{"formula": "amorphous Sb22Se13Te65", "xc": "r2SCAN+rVV10", "remark": "a learned potential made the glass; this method failed its lab check; its conductivities tend to be low", "Allen–Feldman thermal conductivity κAF at T = 600 K [W m⁻¹ K⁻¹]": 0.158}
{"formula": "YRh6Ga5", "sg": "Cmmm, orthorhombic", "xc": "r2SCAN", "unscreened intraband plasma energy [eV]": 3.71, "lowest of the three principal unscreened plasma energies [eV]": 3.47, "lowest bulk plasmon energy [eV]": 18.19, "fraction of incident sunlight absorbed by an opaque specimen [%]": 49, "fraction of daylight transmitted by a 10-nm-thick film [%]": 26, "energy width ΔE of the hyperbolic window [eV]": 0.00}
{"formula": "diopside (CaMgSi2O6)", "sg": "C2/c, monoclinic", "case": "(110) surface plane, top layer O (out of SiO2), then SiO (out of SiO2) and O", "xc": "r2SCAN", "surface energy γ [J m-2]": 1.15}
{"formula": "Ba2GeO2S2", "sg": "P21/m, monoclinic", "case": "n-type carriers", "xc": "HSE06 with spin–orbit coupling", "(S²σ/τ)_max at room temperature [×10¹⁰ W/(m K² s)]": 4.0, "(S²σ/τ)_max at T = 600 K [×10¹⁰ W/(m K² s)]": 14, "(S²σ/τ)_max at T = 900 K [×10¹⁰ W/(m K² s)]": 29}
{"formula": "hexagonal Mn3Ge", "case": "calcium dissolved at low concentration", "xc": "r2SCAN", "remark": "it replaces Mn", "enthalpy of dissolution per solute atom at saturation [eV]": 2.89, "volume change [Å³ per solute atom]": 27.4}
{"formula": "C5H6N6S4", "sg": "P-1", "xc": "r2SCAN+rVV10", "elastic modulus c45 [GPa]": -2.2, "elastic modulus c46 [GPa]": 0.5, "elastic modulus c56 [GPa]": 1.4}
{"formula": "CdSnAsP", "sg": "R3m, rhombohedral", "xc": "r2SCAN+rVV10", "dNN(Sn–P) [Å]": 2.45, "dNN(Cd–P) [Å]": 2.51, "dNN(Sn–As) [Å]": 2.69}
{"formula": "Tl3Pu2ZrTe6", "sg": "C2/m, monoclinic", "xc": "r2SCAN+rVV10", "main component Vzz of the EFG tensor at Zr [×10²¹ V/m²]": -2.77, "EFG asymmetry parameter η at the Zr site": 0.49, "absolute value of the nuclear quadrupole coupling constant of zirconium [MHz]": 11.8, "highest ν_NQR(Zr) [MHz]": 3.39}
{"formula": "RhInGe", "sg": "P-62m, hexagonal", "xc": "r2SCAN", "energy width ΔE of the hyperbolic window [eV]": 0.00, "average interband ε₂ between 800 and 2500 nm": 52}
{"formula": "CdS2O7", "sg": "P-1, triclinic", "xc": "r2SCAN", "remark": "doubtful: it includes the strain energy of another functional's geometry", "ΔHf [eV per atom]": -1.45}
{"formula": "AlB4N4P", "sg": "R3m, rhombohedral", "case": "sheared by +2.4% between the [11-20] and [1-100] axes", "xc": "HISS", "remark": "doubtful", "calculated lowest direct bandgap [eV]": 2.816}
{"formula": "SnIr2Te6", "sg": "C2/m, monoclinic", "xc": "r2SCAN+rVV10", "main component Vzz of the EFG tensor at Sn [×10²¹ V/m²]": -11.4, "EFG asymmetry parameter η at the Sn site": 0.36}
{"formula": "Mg2MnVN4", "sg": "Pmn21", "xc": "r2SCAN", "elastic modulus c11 [GPa]": 252, "elastic modulus c12 [GPa]": 118, "elastic modulus c13 [GPa]": 119, "elastic modulus c22 [GPa]": 224, "elastic modulus c23 [GPa]": 122, "elastic modulus c33 [GPa]": 124}
{"formula": "monoclinic Ta2Te3(20-1) on a cubic YMg(100) substrate", "xc": "r2SCAN+rVV10", "work of separation (WoS) [J m-2]": 1.60, "smallest cross-interface atomic separation [Å]": 2.85, "contact potential difference [eV]": 1.84}
{"formula": "HfIrRhNi", "sg": "Pmmm, orthorhombic", "xc": "PBEsol", "Poisson's ratio νH in the Hill approximation": 0.287, "longitudinal wave speed cL in a polycrystal [km s⁻¹]": 5.148, "aggregate shear-wave velocity VS [km s⁻¹]": 2.812, "Debye temperature from elastic wave velocities [K]": 385.5}
{"formula": "CaPt3P", "sg": "P4/nmm, tetragonal", "xc": "r2SCAN", "unscreened intraband plasma energy [eV]": 3.68, "lowest of the three principal unscreened plasma energies [eV]": 3.39, "lowest bulk plasmon energy [eV]": 13.69, "Q_LSP (−ε′/ε″) at 633 nm": 0.02, "fraction of incident sunlight absorbed by an opaque specimen [%]": 44, "fraction of daylight transmitted by a 10-nm-thick film [%]": 21}